Computed values

Task: estimate the SevenNet-0 (machine-learned potential) result for Mg3ZnGa2Al3 (P-62m).
Answer: unit cell volume (9 atoms) 166.7 Å³

Task: estimate the DFT-HSE06 result for RbCdP (P63/mmc).
Answer: conventional cell volume 182.5 Å³ and number of atoms in the cell 6

Q: What does HSE06+D3 give for trifluoroborane (#176)?
A: The volume of the conventional unit cell is 117.5 Å³ and the number of formula units Z is 2.

Task: estimate the PBE+D3(BJ) result for BiTaO2Se2 (#156).
Answer: volume of the conventional unit cell 112.6 Å³, number of atoms in the cell 6 and volume per atom 18.77 Å³

Task: estimate the PET-MAD-S 1.6 (machine-learned potential) result for FrTlI2 (francium thallium iodide) (#166).
Answer: unit cell volume (hexagonal axes) 620.2 Å³, number of formula units Z 3 and volume per atom 51.68 Å³

Q: What does r2SCAN+rVV10 give for EuAl2Se4 (europium aluminum selenide) (#66)?
A: The unit cell volume (28 atoms) is 725.5 Å³ and the volume per atom is 25.91 Å³.

Q: What does r2SCAN+rVV10 give for C14H8ClCrHgNO3 (#4)?
A: The conventional cell volume is 678.6 Å³ and the number of atoms in the cell is 58.

Q: What does DFT-r2SCAN give for Ta3VNi2 (Fmm2)?
A: The volume of the unit cell (24 atoms) is 356.9 Å³ and the volume per atom is 14.87 Å³.

Q: What does DFT-PBEsol give for Mn3SnN (manganese tin nitride) (#63)?
A: The unit-cell volume (20 atoms) is 241.6 Å³ and the volume per atom is 12.08 Å³.

Q: What does r2SCAN+rVV10 give for AuTaSe (C2/m)?
A: The unit cell volume (Z = 32) is 1838 Å³ and the volume per atom is 19.15 Å³.

Q: What does DFT-PBEsol give for Be4Se3S (#215)?
A: The unit-cell volume is 129.6 Å³ and the number of formula units Z is 1.

Q: What does MACE-MPA-0+D3(BJ) (machine-learned potential) give for ZnScGaO4 (zinc scandium gallium oxide) (#74)?
A: The volume of the unit cell is 318.2 Å³ and the number of formula units Z is 4.

Task: estimate the DFT-PBE result for ordered Ba0.5Sr0.5O (#194).
Answer: unit-cell volume (8 atoms) 155.9 Å³

Q: What does DFT-r2SCAN give for intermetallic CuZn2Ga6 (#146)?
A: The volume of the unit cell (hexagonal axes) is 462.2 Å³ and the number of atoms in the cell is 27.

Task: estimate the SevenNet-l3i5 (machine-learned potential) result for yuanjiangite (AuSn).
Answer: unit cell volume 95.52 Å³ and number of atoms in the cell 4

Q: What does DFT-PBEsol give for C14 ZrMn2 (#194)?
A: The unit cell volume is 165.5 Å³ and the number of atoms in the cell is 12.

Q: What does DFT-PBEsol give for Cs2PdTe2 (cesium palladium telluride) (#71)?
A: The volume of the unit cell is 370.5 Å³ and the number of formula units Z is 2.

Q: What does MACE-MPA-0 (machine-learned potential) give for Ta2Nb2CN2 (F222)?
A: The unit cell volume (Z = 4) is 338.0 Å³.

Task: estimate the optB88-vdW result for CsAuCaTe2 (cesium gold calcium telluride) (#67).
Answer: cell volume 785.3 Å³ and number of formula units Z 4

Q: What does r2SCAN+rVV10 give for GdBiTe3 (gadolinium bismuth telluride) (#160)?
A: The unit-cell volume (hexagonal axes) is 523.2 Å³, the number of formula units Z is 3 and the volume per atom is 34.88 Å³.

Task: estimate the DFT-r2SCAN result for LiPtSb (lithium platinum antimonide) (#216).
Answer: unit-cell volume (Z = 4) 231.2 Å³ and volume per atom 19.27 Å³

Task: estimate the DFT-r2SCAN result for Hf4Pt2NiPdGe4 (Cm).
Answer: cell volume (Z = 2) 441.7 Å³ and volume per atom 18.40 Å³

Q: What does r2SCAN+rVV10 give for C3H6N8 (#2)?
A: The volume of the conventional unit cell (34 atoms) is 279.5 Å³.

Task: estimate the DFT (LDA) result for Hg4TeSe3 (#215).
Answer: cell volume 237.2 Å³, number of formula units Z 1 and volume per atom 29.65 Å³